formula; symmetry; functional; remark; bulk modulus divided by modulus of rigidity; longitudinal elastic wave velocity (vl) [km/s]; transverse sound velocity [km/s]; average sound velocity [km/s]; T_Debye [K]; minimum lattice thermal conductivity κ_min [W/mK]
Ni2Pt2W; C2/m; r²SCAN; metallic, and in good metals electrons carry most of the heat; 2.59; 4.95; 2.50; 2.81; 352; 0.98